crystal, symmetry, method, remark, result
HfRuNiSi₂, "I4̄m2, #119", r²SCAN, -, cell volume V (10 atoms) 142.5 Å³
IrGe, "Pnma, #62", PET-MAD-S 1.6 (machine-learned potential), -, cell volume V 125.7 Å³; number of formula units Z 4; volume per atom 15.71 Å³
zinc blende cadmium sulfide, "F4̄3m, #216", AFQMC, -, cell volume V 199.1 Å³; number of formula units Z 4; volume per atom 24.89 Å³
KNa2Bi, Pmmn, r²SCAN, -, cell volume V (8 atoms) 281.8 Å³
Zr6In2N, Fm-3m, r2SCAN-L, -, cell volume V (Z = 4) 732.4 Å³
Fe₂CoPt₆Ni₃, "C2/m, #12", r²SCAN, -, cell volume V 322.9 Å³; number of atoms in the cell 24; volume per atom 13.45 Å³
CaSnBr₄, "C2/m, #12", rVV10, -, cell volume V (12 atoms) 399.3 Å³
wurtzite CuI, P63mc, GGA-PBE, -, cell volume V (Z = 2) 114.1 Å³; volume per atom 28.52 Å³
Hf2NbTiO8, I-42m, r²SCAN, -, cell volume V 255.8 Å³; number of formula units Z 2
Nb₄S₃Se₅, "P3m1, #156", GFN1-xTB (tight binding), doubtful: it relaxed to a cell whose proportions differ from the given one's by over 8%, cell volume V 203.2 Å³; number of formula units Z 1
WMnNi₂, "I4/mmm, #139", PET-OMat-S (machine-learned potential), -, cell volume V 97.16 Å³; number of atoms in the cell 8
Nb₅N₂, "R3̄m, #166", r²SCAN, -, cell volume V (hexagonal axes) 303.2 Å³; number of atoms in the cell 21
Ti4PdAl, P4/mmm, r²SCAN, -, cell volume V (Z = 1) 97.32 Å³
WSe₃ (tungsten triselenide), "Pm3̄m, #221", r²SCAN, -, cell volume V 118.1 Å³; number of atoms in the cell 4; volume per atom 29.52 Å³
In₂GaAl₃N₆, "Cm, #8", LDA, -, cell volume V (24 atoms) 284.9 Å³
CoAuSb₂, "P3̄m1, #164", r²SCAN, -, cell volume V (4 atoms) 79.68 Å³; volume per atom 19.92 Å³